First-principles data

GaSCl [P3m1], bands: hse06, direction: fastest, kelvin: 300, field: 100, length: 50 by ensemble Monte Carlo (on r2SCAN's valleys corrected by HSE06) -> maximum drift velocity of electrons 1.33 10⁷ cm/s, field at which electrons reach 90% of their maximum velocity 96 kV/cm, field at the electrons' peak velocity 130 kV/cm, fall of the electrons' velocity between the field of its maximum and twice that field 23 %, drift velocity of electrons at 100 kV/cm 1.23 10⁷ cm/s, mean energy of electrons at 100 kV/cm 0.133 eV
strontium aluminum fluoride (SrAlF<sub>5</sub>) [P2<sub>1</sub>/c] by r2SCAN -> mean electron mass 0.55 m_e